{"compound": "AlLiSi", "space_group": "F4̄3m", "method": "DFT (LDA)", "VRH shear modulus G [GPa]": 55.91, "polycrystalline Young's modulus (Hill) [GPa]": 131.9, "single-crystal elastic constant C11 [GPa]": 132.6, "single-crystal elastic constant C12 [GPa]": 36.79, "single-crystal elastic constant C44 [GPa]": 61.97, "highest Gamma-point phonon wavenumber of the calculated cell [cm-1]": 411.1}
{"compound": "HfCuBiS₄", "space_group": "Imma", "method": "DFT-PBEsol", "VRH shear modulus G [GPa]": 32.19, "polycrystalline Young's modulus (Hill) [GPa]": 84.64, "Poisson's ratio ν_H in the Hill approximation": 0.315, "polycrystalline longitudinal sound velocity [km/s]": 4.307, "transverse wave speed c_T in a polycrystalline solid [km/s]": 2.241}
{"compound": "Al₂Ga₂In₃P₇", "space_group": "I4̄m2", "method": "PET-OMAD-S (machine-learned potential)", "VRH shear modulus G [GPa]": 36.11, "polycrystalline Young's modulus (Hill) [GPa]": 93.07, "single-crystal elastic constant C11 [GPa]": 130.8, "single-crystal elastic constant C12 [GPa]": 32.62, "single-crystal elastic constant C13 [GPa]": 56.91, "single-crystal elastic constant C33 [GPa]": 106.1}
{"compound": "Pt3Cu2", "space_group": "R-3m", "method": "MEAM (force field)", "VRH shear modulus G [GPa]": 55.36, "polycrystalline Young's modulus (Hill) [GPa]": 152.7, "single-crystal elastic constant C11 [GPa]": 339.7, "single-crystal elastic constant C12 [GPa]": 193.0, "single-crystal elastic constant C13 [GPa]": 161.4, "single-crystal elastic constant C33 [GPa]": 234.6}
{"compound": "CdTe", "space_group": "P6422", "method": "SevenNet-l3i5 (machine-learned potential)", "VRH shear modulus G [GPa]": 12.67, "polycrystalline Young's modulus (Hill) [GPa]": 34.45, "single-crystal elastic constant C11 [GPa]": 54.68, "single-crystal elastic constant C12 [GPa]": 29.67, "single-crystal elastic constant C13 [GPa]": 34.93, "single-crystal elastic constant C33 [GPa]": 62.14, "measured": "CdTe (F-43m): shear modulus 14.2 GPa; CdTe (phase not stated): Young's modulus 35.9 GPa (polycrystal, 77 K, hot-pressed Irtran)"}
{"compound": "Ta₆Al₂HfC₆", "space_group": "Immm", "method": "PET-MAD-S 1.6 (machine-learned potential)", "VRH shear modulus G [GPa]": 120.8, "polycrystalline Young's modulus (Hill) [GPa]": 309.2, "Poisson's ratio ν_H in the Hill approximation": 0.279, "polycrystalline longitudinal sound velocity [km/s]": 5.735, "transverse wave speed c_T in a polycrystalline solid [km/s]": 3.174, "Debye characteristic temperature from elastic data [K]": 449.7}
{"compound": "KTlCl4", "space_group": "I41/a", "method": "DFT-PBEsol", "VRH shear modulus G [GPa]": 5.16, "polycrystalline Young's modulus (Hill) [GPa]": 13.69, "single-crystal elastic constant C11 [GPa]": 21.56, "single-crystal elastic constant C12 [GPa]": 11.61, "single-crystal elastic constant C13 [GPa]": 8.96, "single-crystal elastic constant C33 [GPa]": 17.48}
{"compound": "CdSe", "space_group": "R-3m", "method": "PET-OMat-S+D3(BJ) (machine-learned potential)", "VRH shear modulus G [GPa]": 12.85, "polycrystalline Young's modulus (Hill) [GPa]": 33.27, "single-crystal elastic constant C11 [GPa]": 68.73, "single-crystal elastic constant C12 [GPa]": 34.49, "single-crystal elastic constant C13 [GPa]": 10.05, "single-crystal elastic constant C33 [GPa]": 29.69, "measured": "CdSe (P63mc): shear modulus 15 GPa (polycrystal, 298 K), Young's modulus 42 GPa"}